{"compound": "cubic CsYbCl₃", "system": "+1.6% axial strain in the [110] direction", "method": "SG4", "remark": "without LO-TO splitting", "maximum zone-center phonon frequency (no LO-TO splitting) [cm⁻¹]": 233}
{"compound": "Ga₅P₄Sb", "space_group": "R3m, rhombohedral", "method": "r2SCAN", "remark": "without LO-TO splitting", "maximum zone-center phonon frequency (no LO-TO splitting) [cm⁻¹]": 379}
{"compound": "Mn₇Ni", "space_group": "Pmmm, orthorhombic", "method": "PBEsol", "remark": "doubtful; without LO-TO splitting", "maximum zone-center phonon frequency (no LO-TO splitting) [cm⁻¹]": 295}
{"compound": "Sr2Cu(BO3)2", "space_group": "P21/c", "method": "r2SCAN", "remark": "without LO-TO splitting", "maximum zone-center phonon frequency (no LO-TO splitting) [cm⁻¹]": 1321}
{"compound": "NiCoO₂", "space_group": "R-3m, rhombohedral", "system": "+3.6% equibiaxial strain in (0001), other strain components zero", "method": "HSE06", "remark": "without LO-TO splitting", "maximum zone-center phonon frequency (no LO-TO splitting) [cm⁻¹]": 736}
{"compound": "chalcopyrite CdGeP₂", "system": "-1% axial strain in the [001] direction", "method": "PET-OMat-S (machine-learned potential)", "remark": "without LO-TO splitting", "maximum zone-center phonon frequency (no LO-TO splitting) [cm⁻¹]": 366}
{"compound": "CaCdHf2O6", "space_group": "Imm2", "method": "PBEsol", "remark": "without LO-TO splitting", "maximum zone-center phonon frequency (no LO-TO splitting) [cm⁻¹]": 788}
{"compound": "Fe2Pt3Ni", "space_group": "C2/m", "method": "EAM (force field)", "remark": "without LO-TO splitting", "maximum zone-center phonon frequency (no LO-TO splitting) [cm⁻¹]": 238}
{"compound": "Sr₃PBr₃", "space_group": "Pm-3m, cubic", "method": "PET-OMAD-S (machine-learned potential)", "remark": "without LO-TO splitting", "maximum zone-center phonon frequency (no LO-TO splitting) [cm⁻¹]": 188}
{"compound": "La2CoGe", "space_group": "R3m", "method": "PBEsol", "remark": "without LO-TO splitting", "maximum zone-center phonon frequency (no LO-TO splitting) [cm⁻¹]": 241}
{"compound": "Mg₂HgZnTe₄", "space_group": "Cm, monoclinic", "method": "PET-OMAD-S (machine-learned potential)", "remark": "without LO-TO splitting", "maximum zone-center phonon frequency (no LO-TO splitting) [cm⁻¹]": 260}
{"compound": "MgCdGe₂As₄", "space_group": "I-4, tetragonal", "system": "3 GPa", "method": "PBEsol", "remark": "without LO-TO splitting", "maximum zone-center phonon frequency (no LO-TO splitting) [cm⁻¹]": 313}